{"formula": "LiCrCl4", "sg": "Imma", "xc": "r²SCAN + SOC", "magnetic anisotropy constant [MJ/m³]": 0.0027, "magnetic anisotropy energy [meV per magnetic atom]": 0.0022}
{"formula": "VRhPt", "sg": "C2/m, No. 12", "xc": "r²SCAN + SOC", "magnetic anisotropy constant [MJ/m³]": 0.59, "magnetic anisotropy energy [meV per magnetic atom]": 0.16}
{"formula": "MnH₂Se₂O₈", "sg": "P2₁/c, No. 14", "xc": "r²SCAN + SOC", "magnetic anisotropy constant [MJ/m³]": 0.0066, "magnetic anisotropy energy [meV per magnetic atom]": 0.0069}
{"formula": "RhF₄", "sg": "Cmmm, No. 65", "xc": "r²SCAN + SOC", "magnetic anisotropy constant [MJ/m³]": 8.94, "magnetic anisotropy energy [meV per magnetic atom]": 3.4}
{"formula": "CrN", "sg": "P6̄m2, No. 187", "xc": "r²SCAN + SOC", "magnetic anisotropy constant [MJ/m³]": -2.10, "magnetic anisotropy energy [meV per magnetic atom]": -0.22}
{"formula": "Ta3MnFe2", "sg": "Cmmm", "xc": "r²SCAN + SOC", "magnetic anisotropy constant [MJ/m³]": 1.96, "magnetic anisotropy energy [meV per magnetic atom]": 0.52, "magnetic anisotropy field [T]": 18, "magnetic hardness parameter": 5.88, "bound on the energy product [kJ/m³]": 14, "spin magnetisation [T]": 0.27}
{"formula": "MnRhAs", "sg": "Pnma, No. 62", "xc": "r²SCAN + SOC", "magnetic anisotropy constant [MJ/m³]": 0.67, "magnetic anisotropy energy [meV per magnetic atom]": 0.19, "magnetic anisotropy field [T]": 1.7, "magnetic hardness parameter": 0.95, "bound on the energy product [kJ/m³]": 189, "spin magnetisation [T]": 0.97}
{"formula": "Y₃Co₇Cu₂", "sg": "R3̄m, No. 166", "xc": "r²SCAN + SOC", "magnetic anisotropy constant [MJ/m³]": 0.94, "magnetic anisotropy energy [meV per magnetic atom]": 0.15, "magnetic anisotropy field [T]": 4.1, "magnetic hardness parameter": 1.88, "bound on the energy product [kJ/m³]": 66, "spin magnetisation [T]": 0.58}
{"formula": "SrFeRuGe₂", "sg": "I4̄m2, No. 119", "xc": "r²SCAN + SOC", "magnetic anisotropy constant [MJ/m³]": 0.48, "magnetic anisotropy energy [meV per magnetic atom]": 0.28, "magnetic anisotropy field [T]": 4.1, "magnetic hardness parameter": 2.61, "bound on the energy product [kJ/m³]": 18, "spin magnetisation [T]": 0.30}
{"formula": "V₂RuIr", "sg": "Immm, No. 71", "xc": "r²SCAN + SOC", "magnetic anisotropy constant [MJ/m³]": 0.47, "magnetic anisotropy energy [meV per magnetic atom]": 0.079}
{"formula": "Fe2(SO4)3", "sg": "R-3", "xc": "r²SCAN + SOC", "magnetic anisotropy constant [MJ/m³]": -0.046, "magnetic anisotropy energy [meV per magnetic atom]": -0.032}
{"formula": "TlMnSnBr₅", "sg": "C2/c, No. 15", "xc": "r²SCAN + SOC", "magnetic anisotropy constant [MJ/m³]": 0.032, "magnetic anisotropy energy [meV per magnetic atom]": 0.056}
{"formula": "MnIr₃", "sg": "Pmmm, No. 47", "xc": "r²SCAN + SOC", "magnetic anisotropy constant [MJ/m³]": 10.8, "magnetic anisotropy energy [meV per magnetic atom]": 3.8}
{"formula": "MnRh₆Pt", "sg": "P4/mmm, No. 123", "xc": "r²SCAN + SOC", "magnetic anisotropy constant [MJ/m³]": -0.98, "magnetic anisotropy energy [meV per magnetic atom]": -0.68}
{"formula": "Zr2FeCoIr2Al2", "sg": "P-4m2", "xc": "r²SCAN + SOC", "magnetic anisotropy constant [MJ/m³]": 0.45, "magnetic anisotropy energy [meV per magnetic atom]": 0.34}
{"formula": "Cu2FeIrO4", "sg": "P-3m1", "xc": "r²SCAN + SOC", "magnetic anisotropy constant [MJ/m³]": 0.73, "magnetic anisotropy energy [meV per magnetic atom]": 0.43}
{"formula": "VCoNiGa", "sg": "I4̄m2, No. 119", "xc": "r²SCAN + SOC", "magnetic anisotropy constant [MJ/m³]": -0.18, "magnetic anisotropy energy [meV per magnetic atom]": -0.017, "spin magnetisation [T]": 0.72}
{"formula": "LaVSn", "sg": "P4/nmm, No. 129", "xc": "r²SCAN + SOC", "magnetic anisotropy constant [MJ/m³]": -0.82, "magnetic anisotropy energy [meV per magnetic atom]": -0.42}
{"formula": "NaMnAs", "sg": "P4/nmm, No. 129", "xc": "r²SCAN + SOC", "magnetic anisotropy constant [MJ/m³]": 0.57, "magnetic anisotropy energy [meV per magnetic atom]": 0.22}
{"formula": "Sr₃MnTiO₇", "sg": "I4mm, No. 107", "xc": "r²SCAN + SOC", "magnetic anisotropy constant [MJ/m³]": 0.023, "magnetic anisotropy energy [meV per magnetic atom]": 0.022}
{"formula": "PdCrSbO₆", "sg": "P4₂nm, No. 102", "xc": "r²SCAN + SOC", "magnetic anisotropy constant [MJ/m³]": -0.23, "magnetic anisotropy energy [meV per magnetic atom]": -0.14}
{"formula": "Ra₂MnSi₂O₇", "sg": "P4̄2₁m, No. 113", "xc": "r²SCAN + SOC", "magnetic anisotropy constant [MJ/m³]": -0.023, "magnetic anisotropy energy [meV per magnetic atom]": -0.028}
{"formula": "Mg2InCr3S8", "sg": "R-3m", "xc": "r²SCAN + SOC", "magnetic anisotropy constant [MJ/m³]": -0.081, "magnetic anisotropy energy [meV per magnetic atom]": -0.046}
{"formula": "CoNiPt4", "sg": "P4/mmm", "xc": "r²SCAN + SOC", "magnetic anisotropy constant [MJ/m³]": -4.92, "magnetic anisotropy energy [meV per magnetic atom]": -1.3, "spin magnetisation [T]": 0.62}